[r2SCAN] Ni6Ge2As (space group P-62m, hexagonal): formation energy = -0.25 eV atom⁻¹
[LDA] TiNbMo2O6 (space group R3, rhombohedral) (remark: doubtful: it includes the strain energy of another functional's geometry): formation energy = -2.58 eV atom⁻¹
[HSE06] Hg2GeSiBi4 (space group I-4, tetragonal): formation energy = 0.20 eV atom⁻¹
[r²SCAN+SOC] Pt2PbSi2 (space group P63/mmc): formation energy = -0.42 eV atom⁻¹
[r2SCAN] W4Mo3 (space group I4/mmm, tetragonal): formation energy = 0.00 eV atom⁻¹
[r2SCAN] Zr2GaSb (space group P21/m, monoclinic): formation energy = -0.71 eV atom⁻¹
[r2SCAN] CaY2 (space group P-3m1, trigonal): formation energy = 0.07 eV atom⁻¹
[RPA@r²SCAN] Nb4Cu3 (space group P6/mmm, hexagonal): formation energy = 0.03 eV atom⁻¹
[PET-OMAD-S (machine-learned potential)] Ga4AlN5 (space group I-4m2, tetragonal): formation energy = -0.78 eV atom⁻¹
[r2SCAN] La2ScTaO7 (space group Imma, orthorhombic): formation energy = -3.67 eV atom⁻¹
[PBEsol] NaBa2SbO (space group P4/mmm, tetragonal): formation energy = -1.55 eV atom⁻¹
[HSE06+D3(BJ)] Zr3S4Te2 (space group P-3m1, trigonal) (remark: doubtful: it includes the strain energy of another functional's geometry): formation energy = -1.55 eV atom⁻¹
[r2SCAN] MgCu2Al5 (space group Immm, orthorhombic): formation energy = -0.09 eV atom⁻¹
[r²SCAN+U] Cs2Cu3NiF10 (space group P-1, triclinic): formation energy = -2.28 eV atom⁻¹
[r2SCAN] HfPd14In (space group P4/mmm): formation energy = -0.36 eV atom⁻¹
[r2SCAN] Sc6Fe2Ru (space group Immm, orthorhombic): formation energy = -0.14 eV atom⁻¹
[r2SCAN] Ag3AuInSn (space group P3m1): formation energy = 0.05 eV atom⁻¹
[r2SCAN] LaNi2Si (space group Cmcm, orthorhombic): formation energy = -0.62 eV atom⁻¹
[r2SCAN] Lu6IO12 (space group R-3, rhombohedral): formation energy = -3.14 eV atom⁻¹
[PBEsol] CsKRb2Mg4As4 (space group I4mm, tetragonal): formation energy = -0.67 eV atom⁻¹
[r²SCAN+rVV10, corrected for spin-orbit coupling] RbSn2Br5 (space group I4/mcm): formation energy = -1.15 eV atom⁻¹
[r²SCAN+rVV10] SrPtH4 (space group C2/c, monoclinic): formation energy = -0.62 eV atom⁻¹
[PBEsol] CoNi3Cu2 (space group P-3m1, trigonal): formation energy = 0.04 eV atom⁻¹
[PBEsol] Fe2Co2Al3Si (space group P4/mmm, tetragonal), P4/mmm ordering, 8% unlike pairs: formation energy = -0.55 eV atom⁻¹